Simulation summary

| Compound | Symmetry | Functional | Result |
|---|---|---|---|
| Na2LaBiS4 | P2/m | GGA-PBEsol | unit cell volume 193.0 Å³; number of formula units Z 1; volume per atom 24.13 Å³ |
| CsSiPTe | No. 14 | r²SCAN+rVV10 | unit cell volume 490.4 Å³; number of atoms in the cell 16 |
| WTiSiGe₃ | No. 5 | GGA-PBEsol | unit cell volume 177.5 Å³; number of formula units Z 2; volume per atom 14.79 Å³ |
| AgNiZn2 | P4/mmm | r²SCAN | unit cell volume (Z = 1) 54.09 Å³ |
| Be3As2 | P63/mmc | r²SCAN | unit cell volume 153.4 Å³; number of atoms in the cell 10; volume per atom 15.34 Å³ |
| Na4ScAs | P4/nmm | r²SCAN | unit cell volume 765.4 Å³; number of formula units Z 4 |
| cadmium zirconate (CdZrO₃) | No. 161 | r²SCAN | unit cell volume (hexagonal axes) 389.7 Å³; number of formula units Z 6 |
| GaAl₂Sb₃ | No. 156 | MACE-MPA-0+D3(BJ) (machine-learned potential) | unit cell volume (Z = 1) 173.1 Å³ |
| Li₂Co₂Ge₂O₇ | No. 40 | PBE+U | unit cell volume 717.6 Å³; number of atoms in the cell 52; volume per atom 13.80 Å³ |
| Sr | Fm-3m | vdW-DF3-opt2 | unit cell volume (4 atoms) 207.2 Å³; volume per atom 51.80 Å³ |
| ZrGaGe | No. 141 | r²SCAN | unit cell volume (24 atoms) 436.3 Å³ |
| Ga5AlN6 | R3 | GGA-PBE | unit cell volume (hexagonal axes, 36 atoms) 416.6 Å³ |